Calculated properties

Compound, Space group, System, Method, Bulk resistivity at room temperature [uOhm cm]
perovskite-type LuRh3B, -, in the unit cell of ScRh3B, DFT (PBEsol), 19.2
ThCo2B2N, "I4/mmm, No. 139", -, r2SCAN meta-GGA, 22.4
YAgSb2, "P4/nmm, No. 129", -, DFT (PBEsol), 18.7
ScNbB4, P6/mmm, -, r2SCAN meta-GGA, 9.3